Within PBEsol, CaMg3O4 in Pm-3m is found to have a unit-cell volume (Z = 1) of 85.14 Å³ and a volume per atom of 10.64 Å³.
Within r²SCAN+U, BaCoSiO4 in #173 is found to have a unit-cell volume (Z = 2) of 211.4 Å³.
K2ThAs2 in #164 was studied in PBE, where its unit cell volume (Z = 1) equals 204.3 Å³ and its volume per atom equals 40.86 Å³.
HfO2 in #164 was studied in PBE+D3(BJ), where its cell volume equals 41.79 Å³ and its number of formula units Z equals 1.
Cs4RbKSb2 in #187 was studied in LDA, where its cell volume V (8 atoms) equals 360.9 Å³.
Within MACE-MPA-0 (machine-learned potential), CaLa2YIn8 in #160 is found to have a unit cell volume (hexagonal axes, Z = 3) of 973.9 Å³.
Within optB86b-vdW, LaNbO4 in I41/a is found to have a volume of the unit cell of 337.3 Å³ and a number of atoms in the cell of 24.
Within HSEsol, Hf2Zr4Pt3AuNi2Al6 in #8 is found to have a unit-cell volume of 603.4 Å³, a number of formula units Z of 2 and a volume per atom of 16.76 Å³.
Within PBE, PrFeGe4 in #51 is found to have a volume of the conventional unit cell of 225.4 Å³ and a number of atoms in the cell of 12.
Gd3Ag2Al7 in #166 was studied in PBE+U, where its cell volume (hexagonal axes) equals 717.8 Å³ and its number of formula units Z equals 3.
Within r²SCAN-L, double perovskite Ba2LuSbO6 is found to have a unit cell volume of 588.5 Å³ and a number of formula units Z of 4.
Within r²SCAN+SOC, hexagonal NbB2 is found to have a cell volume V of 27.70 Å³, a number of atoms in the cell of 3 and a volume per atom of 9.232 Å³.
Within r2SCAN, LuAM (Lu4Al2O9) is found to have a volume of the conventional unit cell (Z = 4) of 774.0 Å³.
Within r²SCAN+rVV10, C12H14Cl2O5S in #2 is found to have a cell volume of 692.9 Å³ and a number of atoms in the cell of 68.
CaSnCd2O4 in #6 was studied in MACE-MPA-0+D3(BJ) (machine-learned potential), where its volume of the conventional unit cell (8 atoms) equals 134.0 Å³.
Within GFN1-xTB (tight binding), Ga5AlN6 in #8 is found to have a volume of the conventional unit cell of 308.4 Å³ and a number of formula units Z of 2.